First-principles data

Task: estimate the r2SCAN+U result for V$_{5}$O$_{12}$ in P2$_{1}$/c (remark: the magnetic order is undecided).
Answer: largest atomic magnetic moment 0.69 μB, magnetic polarization J 0.05 T and energy of the lowest non-ferromagnetic order relative to the ferromagnetic state 0.0 meV per magnetic atom

Q: What does DFT-r2SCAN give for FeBiCl$_{4}$ in P4/nnc?
A: The largest atomic magnetic moment is 3.41 μB, the magnetic polarization J is 0.00 T and the energy of the lowest non-ferromagnetic order relative to the ferromagnetic state is -5 meV per magnetic atom.